Calculated properties

ScICl4 [C2/m]
functional: r2SCAN+rVV10
lowest optical phonon frequency: 58 cm⁻¹
frequency of the highest optical mode at the Γ point (LO–TO splitting included): 351 cm⁻¹